DFT results

Crystal & Space group & Functional & Result \\
\hline
H6K3O6Yb & No. 15 & r²SCAN & volume of the unit cell (64 atoms) 789.1 Å³; volume per atom 12.33 Å³ \\
C38H30Ge2O2Pt & P-1 & r2SCAN+rVV10 & volume of the unit cell 762.8 Å³; number of formula units Z 1 \\
BaRh2Sn & R-3m & SG4 & volume of the unit cell (hexagonal axes) 293.9 Å³; number of atoms in the cell 12 \\
As3CsHf2O12 & No. 167 & r2SCAN+rVV10 & volume of the unit cell (hexagonal axes) 1732 Å³; number of atoms in the cell 108 \\
BaHgO2 & P6322 & r2SCAN+rVV10 & volume of the unit cell (24 atoms) 498.0 Å³ \\
RuSn4 & No. 68 & PBEsol & volume of the unit cell 454.8 Å³; number of atoms in the cell 20; volume per atom 22.74 Å³ \\
ScAl5N6 & R3 & LDA & volume of the unit cell (hexagonal axes) 387.7 Å³; number of formula units Z 3; volume per atom 10.77 Å³ \\
AuCa2ClO2 & No. 166 & PBEsol & volume of the unit cell (hexagonal axes) 333.8 Å³; number of formula units Z 3 \\
CoTaTi2 & No. 123 & r²SCAN & volume of the unit cell 60.81 Å³; number of atoms in the cell 4; volume per atom 15.20 Å³ \\
Al & No. 223 & PBEsol & volume of the unit cell 133.0 Å³; number of atoms in the cell 8; volume per atom 16.62 Å³ \\
PtSi3Th & No. 107 & r²SCAN & volume of the unit cell (Z = 2) 178.3 Å³ \\
Ag7Li & No. 225 & LDA & volume of the unit cell (32 atoms) 504.4 Å³; volume per atom 15.76 Å³ \\